Task: estimate the r2SCAN+rVV10 result for Na₂AgGdBr₆ in C2, monoclinic.
Answer: on-site magnetic moment m_Gd 6.97 μB